| Crystal | Space group | Method | Reflectance at 450 nm [%] | Reflectance at 550 nm [%] | Reflectance at 633 nm [%] | Reflectance at 650 nm [%] |
|---|---|---|---|---|---|---|
| ScNi<sub>5</sub>Si<sub>2</sub> | Immm | r2SCAN meta-GGA | 49 | 57 | 63 | 63 |
| YCu<sub>2</sub>Ge<sub>2</sub> | P4/nmm | r2SCAN meta-GGA | 53 | 52 | 52 | 52 |
| BaPtZn | P6<sub>3</sub>/mmc | r2SCAN meta-GGA | 41 | 48 | 49 | 50 |
| BaCaMg<sub>2</sub>Ni | P4/mmm | r2SCAN meta-GGA | 50 | 52 | 50 | 50 |
| Zr<sub>3</sub>NiIrAuZn<sub>3</sub> | P-6 | r2SCAN meta-GGA | 56 | 58 | 56 | 55 |
| YNi<sub>2</sub>Sn | P6<sub>3</sub>/mmc | r2SCAN meta-GGA | 37 | 46 | 52 | 53 |
| Fe<sub>3</sub>Rh | P4/mmm | r2SCAN meta-GGA | 53 | 59 | 58 | 58 |
| Mg3Ag4Al2 | C2/m | r2SCAN meta-GGA | 76 | 73 | 71 | 70 |
| Ag<sub>2</sub>Au<sub>7</sub>Ga<sub>2</sub> | Immm | r2SCAN meta-GGA | 62 | 75 | 80 | 80 |
| ScCuP<sub>2</sub> | Fmm2 | r2SCAN meta-GGA | 50 | 50 | 50 | 50 |
| CaLaSn<sub>6</sub> | P4/mmm | r2SCAN meta-GGA | 70 | 77 | 79 | 79 |
| BaC<sub>8</sub> | Fddd | r2SCAN meta-GGA | 52 | 58 | 61 | 62 |
| MgCoAl<sub>3</sub> | Pnma | r2SCAN meta-GGA | 60 | 57 | 58 | 58 |
| VRh6Sb | P4/mmm | r2SCAN meta-GGA | 71 | 72 | 72 | 72 |
| MoNi<sub>4</sub>Cu<sub>2</sub> | Cmmm | r2SCAN meta-GGA | 65 | 67 | 66 | 66 |
| Zr<sub>10</sub>In<sub>3</sub>Bi<sub>3</sub> | P-62m | r2SCAN meta-GGA | 42 | 55 | 53 | 53 |